DFT results

At the r²SCAN level, hexagonal CePd₂Al₃ (P6/mmm) shows a total spin moment of 0.00 μB per formula unit.

At the r²SCAN+U level, FeMo2O4 (I41/amd) (remark: the magnetic order is undecided) shows a total spin moment of 0.00 μB per formula unit.

According to r²SCAN+U, Ca2FeAl2Si3O12(OH) (P21/m) has a total spin moment of 0.00 μB per formula unit.

According to r²SCAN, cubic MgNi₃Ir₄O₁₂ (Im3̄) (remark: another spin order may be lower) has a total spin moment of 9.98 μB per formula unit.

At the r²SCAN level, AgGeF3 (P1) shows a total spin moment of 0.00 μB per formula unit.

At the r²SCAN+rVV10 level, Co3Ni13 (Im-3m) shows a total spin moment of 15.10 μB per formula unit.

At the r²SCAN+rVV10 level, hexagonal CaLaGe (P6₃/mmc) shows a total spin moment of 0.00 μB per formula unit.

At the r²SCAN level, AcAlO3 (Pm-3m) shows a total spin moment of 0.00 μB per formula unit.

According to r²SCAN+rVV10, Pd2I5Br (Fdd2) has a total spin moment of 0.00 μB per formula unit.

At the r²SCAN level, B2 YIr (Pm3̄m) (remark: in its own antiferromagnetic order) shows a total spin moment of 0.00 μB per formula unit.

At the DFT-LDA level, hexagonal Co₆AlGaSi₄ (P6/mmm) (remark: doubtful) shows a total spin moment of 0.00 μB per formula unit.

At the BLYP level, trigonal EuCd₂P₂ (P3̄m1) shows a total spin moment of 6.97 μB per formula unit.